Computed values

Compound & Symmetry & Case & Method & Remark & Result \\
\hline
YAg2In & P63/mmc & - & r2SCAN & - & wavelength of the dip in R(λ) 710 nm; reflectance at the dip 38 % \\
wurtzite ZnO & P63mc & Al on Zn's site next to N on O's site & r2SCAN & - & binding energy of the complex (positive if bound) for (Al$_{\mathrm{Zn}}$-N$_{\mathrm{O}}$)$^{+1}$ from Al$_{\mathrm{Zn}}^{+1}$ + N$_{\mathrm{O}}^{0}$ -0.07 eV; binding energy of the complex (positive if bound) for (Al$_{\mathrm{Zn}}$-N$_{\mathrm{O}}$)$^{0}$ from Al$_{\mathrm{Zn}}^{+1}$ + N$_{\mathrm{O}}^{-1}$ 0.63 eV \\
MnYBaS$_4$ & P-1, #2 & - & r2SCAN & - & total magnetic moment per atom 0.00 μB per atom \\
AlNb$_4$Sb$_2$ & I4/mcm, #140 & - & r2SCAN & - & elastic modulus c$_{11}$ 205 GPa; elastic modulus c$_{12}$ 77.2 GPa; elastic modulus c$_{13}$ 72.9 GPa; elastic modulus c$_{33}$ 295 GPa; elastic modulus c$_{44}$ 77.8 GPa; elastic modulus c$_{66}$ 83.1 GPa \\
Mo$_2$WNb$_3$ & Imma, #74 & - & r2SCAN & - & bare conduction-electron plasma energy E$_p$ 7.79 eV; smallest principal value of unscreened ħω_p 7.34 eV; ħω of the lowest plasmon 11.67 eV; plasmonic quality factor −ε$_1$/ε$_2$ at 633 nm 0.20; total solar absorptance of an opaque surface 32 %; luminous transmittance T$_{lum}$ for a 10 nm thin film 21 % \\
Ca3Al2Te6 & R3 & - & r2SCAN & - & min. optical phonon freq. at Γ (imag. as negative) 22.18 cm-1 \\
Y3N2 & P-3m1 & - & r2SCAN+D4 & - & shear elastic modulus 57 GPa; tensile modulus 145 GPa \\
F-43m GaAs(111)B on I4/mcm TlInSe2(100) & - & - & r2SCAN+rVV10 & - & work of separation per unit area 0.682 J m⁻²; shortest nearest-neighbour distance across the interface 2.36 Å; interfacial dipole shift -0.0640 eV \\
BiSr$_2$SbO$_2$S$_3$ & P-1, #2 & P-1 site ordering, fraction of unlike pairs = 80% & vdW-DF-C09 & doubtful: it includes the strain energy of another functional's geometry & ΔE vs. Cm order 1.156 meV per atom \\
amorphous Si$_{35}$C$_{32}$N$_{25}$H$_8$ (2.768 g/cc) & - & - & r2SCAN+rVV10 & a learned potential made the glass & tensile modulus 246 GPa; average coordination number 3.55; average bond length 1.771 Å; E$_{form}$ -0.271 eV per atom; P -0.24 GPa \\
AgSbCl$_6$ & C2/m, #12 & - & r2SCAN+rVV10 & - & silver electric field gradient (V$_{zz}$) 9.01 ×10²¹ V/m²; electric field gradient asymmetry η at the silver nucleus 0.33; antimony electric field gradient (V$_{zz}$) -2.73 ×10²¹ V/m²; electric field gradient asymmetry η at the antimony nucleus 0.55; unsigned quadrupole coupling constant (QCC) of Sb 35.9 MHz; frequency of the uppermost Sb NQR line 10.2 MHz \\
Al$_3$GdEuO$_7$ & P2$_1$, #4 & - & r2SCAN shifted to the HSE06 gap & - & calculated energy difference ΔE (absorption onset minus band gap) 0.17 eV; photon energy hν at the 10 per micron onset of direct absorption 2.29 eV; coefficient of direct absorption for 589 nm light 0.47 per μm; photovoltaic efficiency limit of a 0.5 μm film from direct optical transitions 16.0 % \\
Sc2TiN2 & R-3m & - & PET-MAD-S 1.6 (machine-learned potential) & - & min. optical phonon freq. at Γ (imag. as negative) 149.5 cm-1 \\
manganese(II) phosphate & P2$_1$/c, #14 & - & r2SCAN+U & - & Pugh's ratio B/G 2.60; longitudinal wave velocity 5.63 km/s; shear wave velocity 2.84 km/s; v$_m$ 3.18 km/s; Debye temperature (Θ$_D$) 398 K; κ$_{min}$ 1.1 W/(m·K) \\
LaB$_2$O$_4$Cl (001) & P-1, #2 & terminated by Cl over La & r2SCAN & - & surface energy per unit area 0.28 J m⁻² \\
Ca$_3$SbP & R3c, #161 & - & r2SCAN+rVV10 shifted to the HSE06 gap & - & calculated energy difference ΔE (absorption onset minus band gap) 0.08 eV; photon energy hν at the 10 per micron onset of direct absorption 2.46 eV; coefficient of direct absorption for 589 nm light 1.2 per μm; photovoltaic efficiency limit of a 0.5 μm film from direct optical transitions 20.4 % \\